Simulation summary

Y6AgAu3In2 in I4mm was studied in PBEsol, where its cell volume V equals 564.7 Å³ and its number of atoms in the cell equals 24.
Within PBE+U, Cu3NiO3 in R-3c is found to have a cell volume V (hexagonal axes, Z = 12) of 1059 Å³.
Within r2SCAN, Zr2ZnIn3 in I41md is found to have a cell volume V (24 atoms) of 500.2 Å³ and a volume per atom of 20.84 Å³.
Ba24Ca24Mg23Si3P46 in Cm was studied in LAK, where its cell volume V equals 6444 Å³ and its number of formula units Z equals 2.